Simulation summary

Compound, Space group, Method, Mixing enthalpy with respect to Imm2 ZnGaSnSb3 and Imm2 ZnGaSnBi3 [meV atom⁻¹]
ZnGaSnBi2Sb, #44, r2SCAN+SOC, -1.319